Calculated properties

When monoclinic lanthanum niobate is calculated with rSCAN (remark: doubtful: it includes the strain energy of another functional's geometry), the ΔEf is -3.50 eV per atom.
We ran r2SCAN on Na2SnH2F8 (space group C2/m) and found that its Eg (r2SCAN, no SOC) is 6.32 eV.
When the barium magnesium germanide Ba₃MgGe₂ (space group Ibam) is calculated with r2SCAN, the Ba 5p PDOS per atom integrated over occupied states is 6.0, the occupied Ba 5p band centre relative to the VBM is -14.00 eV, the Ge 4s PDOS per atom integrated over occupied states is 1.7, the occupied Ge 4s band centre relative to the VBM is -7.34 eV, the Ge 4p PDOS per atom integrated over occupied states is 4.4 and the occupied Ge 4p band centre relative to the VBM is -1.10 eV.
When holes in Ag2SnTe2Se (space group Cmc21) is calculated with HSE06 + SOC, the maximum power factor divided by relaxation time at 300 K is 6.7 ×10¹⁰ W/(m K² s), the maximum power factor divided by relaxation time at 600 K is 17 ×10¹⁰ W/(m K² s) and the maximum power factor divided by relaxation time at 900 K is 25 ×10¹⁰ W/(m K² s).
We ran r2SCAN on the manganese iron cobalt silicide Mn₄FeCo₁₀Si₅ (space group R3̄m) and found that its density of states at the Fermi level is 0.24 per eV per atom.
When C₁₇H₁₈OS₂ (space group Iba2) is calculated with r2SCAN+rVV10, the C 2p PDOS per atom integrated over occupied states is 2.9, the occupied C 2p band centre relative to the VBM is -4.80 eV, the H 1s PDOS per atom integrated over occupied states is 0.7, the occupied H 1s band centre relative to the VBM is -5.46 eV, the O 2p PDOS per atom integrated over occupied states is 4.6 and the occupied O 2p band centre relative to the VBM is -3.60 eV.
We ran r2SCAN+rVV10 on the cesium osmium hydride Cs₄OsH₆ (space group Im3̄m) and found that its Cs 5p PDOS per atom integrated over occupied states is 6.0, its cesium 5p band centre (filled states only, Fermi level at zero) is -10.32 eV, its Os 5d PDOS per atom integrated over occupied states is 7.3, its osmium 5d band centre (filled states only, Fermi level at zero) is -1.55 eV, its H 1s PDOS per atom integrated over occupied states is 1.4 and its hydrogen 1s band centre (filled states only, Fermi level at zero) is -3.49 eV.
We ran PBEsol+SOC on a neutral Cr vacancy in La2CoCrO6 (space group R-3) (40-atom cell) and found that its total spin moment per cell is 6.021 μ_B, its largest local spin magnetic moment μ_spin is 2.087 μ_B and its maximum on-site orbital magnetic moment (absolute value) is 0.028 μ_B.
When BaPd2Sn2 (space group C2/m) is calculated with r2SCAN (remark: elastically unstable), the single-crystal elastic constant C44 is 23.2 GPa, the single-crystal elastic constant C55 is 27.2 GPa, the single-crystal elastic constant C66 is 4.8 GPa, the single-crystal elastic constant C15 is -11.4 GPa, the single-crystal elastic constant C25 is 5.0 GPa and the single-crystal elastic constant C35 is -11.7 GPa.
We ran r2SCAN+rVV10 with HSE06 band edges on the tetragonal InGaAs₂(112) [zincblende (110)]/orthorhombic NiFe₂O₄(100) [spinel (110)] heterojunction and found that its VBO (InGaAs₂ − NiFe₂O₄) is 1.40 eV and its CBO (InGaAs₂ − NiFe₂O₄) is -0.56 eV.
We ran HSE06 + SOC on mobile electrons in Ti₃O₅(SeO₃) (space group P1) and found that its S (300 K, doping 1e+18 cm⁻³) is -589 μV/K, its S (300 K, doping 1e+19 cm⁻³) is -392 μV/K, its S (300 K, doping 1e+20 cm⁻³) is -204 μV/K and its S (300 K, doping 1e+21 cm⁻³) is -77 μV/K.
We ran HSE06 on the zinc beryllium selenide ZnBeSe₂ (space group P4̄m2) and found that its calculated bandgap is 3.51 eV.